Computed values

With r2SCAN+U, we obtain for orthorhombic Rb2VO3 (Cmce) (element: O) an energy of a vacancy of O in a face of 5.16 eV.